DFT results

Crystal, Symmetry, Functional, Calculated band-gap energy [eV]
CuMnFeTe3, Imm2, r2SCAN, 0.25